DFT results

| Compound | Method | Result |
|---|---|---|
| In$_{x}$Ga$_{1-x}$As (x = 0.6875)/InAs$_{1-x}$P$_{x}$ (x = 0.75) interface (substrate: In$_{0.625}$Al$_{0.375}$As(001)) | HSE06 with spin–orbit coupling | E$_{c}$(InAs$_{0.25}$P$_{0.75}$) - E$_{c}$(In$_{0.6875}$Ga$_{0.3125}$As) 0.303 eV; E$_{v}$(In$_{0.6875}$Ga$_{0.3125}$As) - E$_{v}$(InAs$_{0.25}$P$_{0.75}$) 0.316 eV; calculated bandgap of In$_{0.6875}$Ga$_{0.3125}$As 0.464 eV; calculated bandgap of InAs$_{0.25}$P$_{0.75}$ 1.08 eV |
| GaP/Al$_{0.375}$Ga$_{0.625}$As$_{0.375}$P$_{0.625}$ interface (substrate: GaP(001)) | HSE06 with spin–orbit coupling | E$_{c}$(Al$_{0.375}$Ga$_{0.625}$As$_{0.375}$P$_{0.625}$) - E$_{c}$(GaP) -0.219 eV; E$_{v}$(GaP) - E$_{v}$(Al$_{0.375}$Ga$_{0.625}$As$_{0.375}$P$_{0.625}$) -0.0877 eV; calculated bandgap of GaP 2.22 eV; calculated bandgap of Al$_{0.375}$Ga$_{0.625}$As$_{0.375}$P$_{0.625}$ 1.91 eV |
| GaAs$_{1-x}$Sb$_{x}$ (x = 0.4375)/In$_{x}$Al$_{1-x}$As (x = 0.375) interface (substrate: In$_{0.375}$Al$_{0.625}$As(001)) | HSE06 with spin–orbit coupling | E$_{c}$(In$_{0.375}$Al$_{0.625}$As) - E$_{c}$(GaAs$_{0.5625}$Sb$_{0.4375}$) 0.217 eV; E$_{v}$(GaAs$_{0.5625}$Sb$_{0.4375}$) - E$_{v}$(In$_{0.375}$Al$_{0.625}$As) 0.734 eV; calculated bandgap of GaAs$_{0.5625}$Sb$_{0.4375}$ 0.776 eV; calculated bandgap of In$_{0.375}$Al$_{0.625}$As 1.73 eV |